Calculated properties

r²SCAN run on triclinic Ge₂Na₂O₇Th in #2 finished: magnetic moment = 0.00 μB per formula unit
r²SCAN run on cubic tungsten cobalt silicide (W₂CoSi) in #216 (remark: another spin order may be lower) finished: magnetic moment = 0.97 μB per formula unit
HSE06 run on Li2Zr4O9 in P-3c1 finished: magnetic moment = 0.00 μB per formula unit
r2SCAN+U+rVV10 run on monoclinic Br₂MnO₂Sn₂ in #12 finished: magnetic moment = 0.00 μB per formula unit
r²SCAN run on orthorhombic Co-Ir compound Co₃Ir in #25 finished: magnetic moment = 6.31 μB per formula unit
LDA run on tetragonal N₃Nb₄ finished: magnetic moment = 0.00 μB per formula unit
revPBE run on Fe6CoPt in P4/mmm finished: magnetic moment = 18.26 μB per formula unit
r2SCAN+rVV10 run on tetragonal titanium tantalum telluride (TiTa₈Te) in #129 finished: magnetic moment = 0.00 μB per formula unit
r²SCAN run on rhombohedral rhenium carbide (Re₃C) in #167 finished: magnetic moment = 0.00 μB per formula unit
r²SCAN run on trigonal strontium zinc arsenide (SrZn₂As₂) in #164 finished: magnetic moment = 0.00 μB per formula unit
r²SCAN run on orthorhombic barium chromium selenide (BaCrSe₂) in #63 finished: magnetic moment = 0.00 μB per formula unit
r²SCAN run on CeNi4In in F-43m (remark: the magnetic order is undecided) finished: magnetic moment = 0.35 μB per formula unit
PBEsol run on rhombohedral vanadium ruthenium nickel silicide (V₃RuNi₃Si₅) in #160 finished: magnetic moment = 0.39 μB per formula unit
r²SCAN run on Sr2Mn3NiAs4 in C2/m finished: magnetic moment = 0.00 μB per formula unit
BEEF-vdW run on triclinic molybdenum tungsten fluoride (MoWF₁₀) in #2 (remark: another spin order may be lower) finished: magnetic moment = 2.00 μB per formula unit
r²SCAN run on rhombohedral iron iridium antimonide (Fe₇Ir₆Sb₇) in #146 finished: magnetic moment = 17.32 μB per formula unit